Calculated properties

According to r2SCAN, DyPtIn (Pnma, orthorhombic) has a bulk modulus B of 111 GPa.